Q: What does r2SCAN+rVV10 give for RaHBr (P4/nmm, no. 129)?
A: The electron band mass is 0.50 m₀.

Q: What does LMBJ give for MgGaTlSe2Te2 (C2, no. 5) (remark: doubtful)?
A: The electron band mass is 0.31 m₀.

Task: estimate the r2SCAN+U result for MgCo4O8 (C2, no. 5).
Answer: electron band mass 1.90 m₀

Q: What does r²SCAN give for CsBe4(BO3)3 (Pnma, no. 62)?
A: The electron band mass is 0.61 m₀.

Q: What does r2SCAN+D4 give for Cs2La2ZnCdSe6 (Amm2, no. 38)?
A: The electron band mass is 0.32 m₀.

Task: estimate the r2SCAN+rVV10 result for C16H14N2O4Pb (C2/c).
Answer: electron band mass 6.00 m₀

Q: What does r2SCAN+rVV10 give for Ba2CrSe4 (Pnma, no. 62)?
A: The electron band mass is 1.60 m₀.

Task: estimate the r2SCAN+rVV10 result for K2PbCdCl6 (P4mm).
Answer: electron band mass 0.43 m₀

Q: What does r2SCAN+rVV10 give for CsAlCl4 (Pnma, no. 62)?
A: The electron band mass is 0.44 m₀.

Q: What does MVS give for Ba2Ti3O8 (C2/m, no. 12) (remark: doubtful)?
A: The electron band mass is 2.50 m₀.

Task: estimate the r²SCAN result for RbLiWO4 (P31c, no. 159).
Answer: electron band mass 0.64 m₀

Task: estimate the r²SCAN result for BaLaAgO3 (P2_1/m, no. 11).
Answer: electron band mass 1.20 m₀